First-principles data

With the study of doping limits (r²SCAN, against HSE06's band edges), we obtain for BaGa2SiS6 [P1] an n-type doping limit below the conduction band minimum of 1.13 eV and an E$_{pin}$(p-type) − E$_{VBM}$ of 1.18 eV. With the study of doping limits (r²SCAN, against HSE06's band edges), we obtain for monoclinic SrPt$_{4}$As$_{6}$ [C2/c] an n-type doping limit below the conduction band minimum of -0.82 eV, an E$_{pin}$(p-type) − E$_{VBM}$ of -1.08 eV and a lower of the n-type and p-type doping limits of -1.08 eV. With the study of doping limits (r²SCAN, against HSE06's band edges), we obtain for HgAl2Te4 [I-4] an n-type doping limit below the conduction band minimum of 0.24 eV, an E$_{pin}$(p-type) − E$_{VBM}$ of 0.45 eV and a lower of the n-type and p-type doping limits of 0.24 eV. With the study of doping limits (r²SCAN, against HSE06's band edges), we obtain for orthorhombic CsDyZnTe$_{3}$ [Cmcm] an n-type doping limit below the conduction band minimum of 0.37 eV and an E$_{pin}$(p-type) − E$_{VBM}$ of -0.54 eV. Calculations on MgCd3S4 [P-43m] with the study of doping limits (r²SCAN, against HSE06's band edges) yield an n-type doping limit below the conduction band minimum of -0.67 eV and an E$_{pin}$(p-type) − E$_{VBM}$ of 0.24 eV. With the study of doping limits (r²SCAN+rVV10, against HSE06's band edges), we obtain for MgGa2SnAs4 [I-42m] an n-type doping limit below the conduction band minimum of 0.19 eV, an E$_{pin}$(p-type) − E$_{VBM}$ of 0.55 eV and a max(n-type doping limit below CBM, p-type doping limit above VBM) of 0.55 eV. Calculations on tetragonal Zn$_{2}$SnGeSb$_{4}$ [I$\bar{4}$] with the study of doping limits (r²SCAN, against HSE06's band edges) yield an n-type doping limit below the conduction band minimum of 0.03 eV, an E$_{pin}$(p-type) − E$_{VBM}$ of -0.40 eV and a lower of the n-type and p-type doping limits of -0.40 eV.